When interstitial O in HfTiO4 in P2/c (in the growth that favours it most) is calculated with r²SCAN with HSE06 band edges (remark: further charges may be stable), the E_form (EF at midgap) is 2.54 eV.

We ran r²SCAN with HSE06 band edges on Ca on Ag's site in AgI3O8 in Pnc2 (site 2b at 0.5 0 0.03, in equilibrium with the phases into which the crystal would decompose) (remark: further charges may be stable) and found that its E_form (EF at midgap) is 1.12 eV.

When a substitutional Sr impurity at the K site in K2TeI6 in P2_1/c, monoclinic (in equilibrium with the phases into which the crystal would decompose) is calculated with r²SCAN+rVV10 with HSE06 band edges (remark: further charges may be stable), the E_form (EF at midgap) is 0.37 eV.

When a Zn-on-Ag antisite in ZnAgPS4 in Pna2_1, orthorhombic (in the growth that favours it most) is calculated with r²SCAN with HSE06 band edges (remark: further charges may be stable), the E_form (EF at midgap) is 1.08 eV.